Simulation summary

When Pd5P (C2/m, #12) is calculated with r2SCAN, the cell volume is 357.1 Å³ and the number of atoms in the cell is 24. When Mg2TiSiO6 (R3, #146) is calculated with SevenNet-0+D3(BJ) (machine-learned potential), the cell volume (hexagonal axes, Z = 3) is 286.3 Å³ and the volume per atom is 9.542 Å³. We ran SevenNet-0 (machine-learned potential) on HfRuN2 (P-6m2) and found that its cell volume (4 atoms) is 44.24 Å³. When TiPtNi2Ge2 (P4mm) is calculated with r2SCAN, the cell volume (Z = 1) is 82.91 Å³. When Cu2MgO2 (P41212) is calculated with r2SCAN, the cell volume (20 atoms) is 241.8 Å³. When CuZn2FeO4 (P-3m1, #164) is calculated with r2SCAN, the cell volume is 93.28 Å³ and the number of atoms in the cell is 8. We ran vdW-DF-cx on Zr5Ge3 (P63/mcm, #193) and found that its cell volume (Z = 2) is 310.1 Å³ and its volume per atom is 19.38 Å³. When LaSbAl2O6 (R32, #155) is calculated with CHGNet 0.3.0 (machine-learned potential), the cell volume (hexagonal axes, Z = 3) is 331.3 Å³. When NaAcSe2 (P-3m1) is calculated with r²SCAN+rVV10, the cell volume is 123.9 Å³ and the number of atoms in the cell is 4. When Nb3Ru2Mo3 (Immm) is calculated with r2SCAN, the cell volume (Z = 2) is 255.6 Å³. When TiIn3O6 (R3, #146) is calculated with SevenNet-0 (machine-learned potential), the cell volume (hexagonal axes) is 382.9 Å³ and the number of atoms in the cell is 30. We ran rev-vdW-DF2 on GePbC2 (P3m1) and found that its cell volume is 247.5 Å³ and its number of formula units Z is 4. We ran PBE+U on almandine garnet Fe3Al2Si3O12 and found that its cell volume is 1589 Å³ and its number of formula units Z is 8. When Be3CdS4 (P-43m, #215) is calculated with HSE06, the cell volume is 134.7 Å³ and the number of formula units Z is 1. When RbVBr3 (P63/mmc, #194) is calculated with SevenNet-0 (machine-learned potential), the cell volume (10 atoms) is 322.3 Å³ and the volume per atom is 32.23 Å³. When Ga2AlPSb2 (P3m1, #156) is calculated with PET-OMat-S (machine-learned potential), the cell volume is 162.0 Å³, the number of atoms in the cell is 6 and the volume per atom is 27.00 Å³. When Ti2PtNiSi2 (R3m, #160) is calculated with LDA, the cell volume (hexagonal axes, 18 atoms) is 271.0 Å³. When TiSi4C5 (R3m, #160) is calculated with r2SCAN, the cell volume (hexagonal axes) is 326.0 Å³ and the number of atoms in the cell is 30. When NiAl4Si (P4/mmm, #123) is calculated with PET-OMat-S (machine-learned potential), the cell volume is 99.20 Å³ and the number of atoms in the cell is 6. We ran r2SCAN on Gd2Bi (I4/mmm) and found that its cell volume is 368.9 Å³ and its number of formula units Z is 4. When MgInF6 (Fm-3m, #225) is calculated with HSE06, the cell volume (Z = 4) is 527.3 Å³ and the volume per atom is 16.48 Å³. When SrCaTi2O6 (Fm-3m, #225) is calculated with PBEsol, the cell volume is 464.0 Å³ and the number of formula units Z is 4. When ordered Bi2Te0.75S2.25 (Pm, #6) is calculated with PET-OMAD-S+D3(BJ) (machine-learned potential), the cell volume (20 atoms) is 500.3 Å³. When IrCu3 (P63/mmc, #194) is calculated with r²SCAN+D3(BJ), the cell volume is 96.20 Å³, the number of formula units Z is 2 and the volume per atom is 12.02 Å³. When TlPtF3 (Pm-3m, #221) is calculated with BLYP, the cell volume is 89.35 Å³ and the number of formula units Z is 1. We ran rSCAN on NbP (I41md, #109) and found that its cell volume (Z = 4) is 128.4 Å³. We ran MS1 on Mg6TiO8 (Fm-3m) and found that its cell volume (60 atoms) is 603.4 Å³. When ordered PdAl0.75In1.25 (P-43m, #215) is calculated with LDA, the cell volume (12 atoms) is 230.7 Å³. When ZrAgZn (P-62m, #189) is calculated with PBEsol, the cell volume (9 atoms) is 160.1 Å³. When skutterudite CoAs3 (Im-3) is calculated with r2SCAN, the cell volume (Z = 8) is 551.4 Å³. When TaP (P-6m2, #187) is calculated with SCAN, the cell volume is 31.11 Å³ and the number of formula units Z is 1. We ran WC on Ru2CuNi (Pmmm, #47) and found that its cell volume (Z = 1) is 49.25 Å³.